AsCl$_{5}$ (space group Pmmn, #59) by r2SCAN → total spin moment 0.00 μB per formula unit
CsKFe$_{2}$Cl$_{8}$ (space group C2/m, #12) by r2SCAN+U+rVV10 → total spin moment 0.00 μB per formula unit
Mn$_{2}$O$_{3}$ (space group Pbca, #61) by RPBE (remark: in its own antiferromagnetic order) → total spin moment 0.00 μB per formula unit
LaMgGe (space group P4/nmm, #129) by r2SCAN → total spin moment 0.83 μB per formula unit